Formula, Space group, Functional, ΔH_f [eV/atom], expt.
ZrMn6GaSi5 (zirconium manganese gallium silicide), "P-6m2, #187", DFT-PBEsol, -0.52, -
Hf2Co3Si4, Cmce, DFT-r2SCAN, -0.69, -
alpha-ThC2, C2/c, r²SCAN+rVV10, -0.40, "formation enthalpy = -117.2 kJ/mol (monoclinic, 298 K)"
Ba3SiS5, "Pnma, #62", r²SCAN+rVV10, -2.05, -
NaLaNiH6 (sodium lanthanum nickel hydride), "P3m1, #156", DFT-r2SCAN, -0.40, -
KBrF6, "R-3m, #166", DFT (LDA), -1.72, -
KInI3 (potassium indium iodide), "R-3, #148", DFT-r2SCAN, -1.16, -
Mg6Cd2O (magnesium cadmium oxide), "Fm-3m, #225", r²SCAN+rVV10, -0.58, -